r²SCAN with HSE06 band edges predicts that a Hf self-interstitial in HfO8Zr3 (space group I-42m) (remark: further charges may be stable) has a N_unpaired (q = +4) of 0.00, a N_unpaired (q = +3) of 1, a N_unpaired (q = +2) of 0.00, a N_unpaired (q = +1) of 1 and a N_unpaired (q = 0) of 0.00.

HSE06 hybrid DFT predicts that Ag4F2O (space group I4/mmm) has a calculated minimum direct band gap of 2.26 eV, a calculated band gap with SOC of 0.57 eV and a calculated lowest direct bandgap including spin-orbit interaction of 2.23 eV.